First-principles data

Compound & Symmetry & Method & Bader partial charge averaged over Mg sites [e] & Bader partial charge averaged over Ni sites [e] & Bader partial charge averaged over Ir sites [e] \\
\hline
Mg4NiIr & P4/mmm & r2SCAN & 1.47 & -2.85 & -3.02 \\